DFT results

NaAg2InBr6 in R3 by r2SCAN+rVV10 -> mean atomic volume 28 Å3/atom
CuAu-ordered InAlAs2 in P-4m2, As vacancy, in the growth that favours it most by r2SCAN+rVV10 with HSE06 band edges (remark: further charges may be stable) -> ΔEf(q = -3) with the Fermi energy at the VBM 7.19 eV